DFT results

formula, symmetry, functional, remark, result
Tl3LuCd4Zn6Mn2Sc2S18, P-3m1, r²SCAN, -, cell volume V (36 atoms) 809.6 Å³
orthorhombic IrNi₂Cu, Pmmm, MACE-MPA-0 (machine-learned potential), -, cell volume V (Z = 1) 48.77 Å³; volume per atom 12.19 Å³
cubic Ta₃Zn, Pm3̄n, HSEsol, -, cell volume V (Z = 2) 133.7 Å³
zircon-type YbVO₄, -, PBE0, -, cell volume V (Z = 4) 309.6 Å³
Sr2Ti2As2OF2, I4/mmm, r²SCAN, -, cell volume V 319.7 Å³; number of atoms in the cell 18; volume per atom 17.76 Å³
Mg2ZnO3, P-3m1, r²SCAN, -, cell volume V (Z = 1) 56.64 Å³
Mg3Zn5O8, Pm, MACE-MPA-0 (machine-learned potential), -, cell volume V 196.8 Å³; number of atoms in the cell 16
zinc-blende CdS, F-43m, vdW-DF3-opt2, -, cell volume V (8 atoms) 201.8 Å³
tetragonal TaSi₂, I4/mmm, r²SCAN, -, cell volume V (Z = 2) 87.01 Å³
KNa2Au3SbAs, R3m, r²SCAN, -, "cell volume V (hexagonal axes, Z = 3) 607.7 Å³"
InAlSe2, C2/c, r²SCAN, -, cell volume V 437.9 Å³; number of atoms in the cell 16
GaScB2N4, I-4m2, r2SCANh, -, cell volume V 165.4 Å³; number of formula units Z 2
cubic LiEu₂In, Fm3̄m, r²SCAN, -, cell volume V 494.6 Å³; number of formula units Z 4
trigonal AuInSb, P3m1, OFR2, doubtful: it relaxed to a cell whose proportions differ from the given one's by over 8%, cell volume V 72.25 Å³; number of atoms in the cell 3; volume per atom 24.08 Å³
monoclinic Cs₂V₂O₃F₂, C2/m, PBE+U, -, cell volume V (Z = 4) 788.4 Å³
orthorhombic ScNbH₂, Pmmm, PET-MAD-S 1.6 (machine-learned potential), -, cell volume V 46.51 Å³; number of formula units Z 1
orthorhombic BaAu₂InS₄, I222, HISS, -, cell volume V (Z = 2) 393.4 Å³; volume per atom 24.58 Å³
rhombohedral MgI₂, R3̄m, HSE06+D3, -, "cell volume V (hexagonal axes, 9 atoms) 318.2 Å³"
Sc2TaNbSi4O16, P-4m2, r²SCAN, -, cell volume V 248.9 Å³; number of atoms in the cell 24
tetragonal Sr₂ZrNbO₆, P4/mmm, MACE-MPA-0 (machine-learned potential), -, cell volume V (Z = 1) 141.9 Å³
tetragonal Sr₂ZnO₂Cl₂, I4/mmm, r²SCAN, -, cell volume V 252.7 Å³; number of atoms in the cell 14; volume per atom 18.05 Å³
monoclinic HgMg₂S₂Se, Cm, WC, -, cell volume V (Z = 2) 300.8 Å³
monoclinic Cd₂HfSiN₄, Pc, SevenNet-0 (machine-learned potential), -, cell volume V (Z = 2) 225.2 Å³; volume per atom 14.07 Å³
tetragonal Cs₅AuO₂S, P4/mmm, HSE06, -, cell volume V (Z = 1) 333.8 Å³